We ran r2SCAN+rVV10 on a (1 0 -1)-oriented AsS2 surface (P21) and found that its specific surface energy is 0.21 J/m^2.
When RbNbO3 (R3m) (in the unit cell of KNbO3) is calculated with DFT-PBEsol (remark: without LO-TO splitting), the highest Γ-point phonon frequency is 554 1/cm.
We ran DFT-HSE06 on Sr10O4(AsO3)3(AsO4) (P1) and found that its ΔE vs. competing phases is 34 meV per atom.
We ran GLLB-SC on SrMg2Sb2 (P-3m1) and found that its theoretical band-gap energy is 2.09 eV.
When Nb5CrRu4 (P4/mmm) is calculated with DFT-r2SCAN, the worst-axis ρ0λ is 27.0 ×10⁻¹⁶ Ω m² and the transport spin polarisation is -4 %.
When CaRuPtGe2 (I-4m2) is calculated with DFT-r2SCAN, the worst-axis ρ0λ is 21.8 ×10⁻¹⁶ Ω m².
We ran DFT-r2SCAN on ZnGeTeO6 (P312) (remark: signs depend on the cell's orientation) and found that its linear electrooptic coefficient r22 (ionic term) is 0.28 pm/V and its linear electrooptic coefficient r41 (ionic term) is 0.21 pm/V.
When cubic Pd3Sn(100) with a cubic LaS(100) overlayer, coincidence cell 2 is calculated with r2SCAN+rVV10, the W_sep is 2.71 J/m^2, the minimum atom–atom distance between film and substrate is 3.00 Å and the contact potential difference Φ(film) − Φ(substrate) is -2.86 eV.